First-principles data

We ran SCAN on Fr4ZnAs2 (R-3m) and found that its effective mass of electrons is 0.22 mₑ. We ran r2SCAN+rVV10 on C8H7Cl2N3S (P-1) and found that its effective mass of electrons is 3.50 mₑ. We ran r2SCAN+D3(BJ) on C4H6O2 (Fdd2) (8 GPa) and found that its effective mass of electrons is 1.33 mₑ. When Cl6 Co1 Cs1 Rh1 (C2) is calculated with r2SCAN+U+rVV10, the effective mass of electrons is 11.00 mₑ.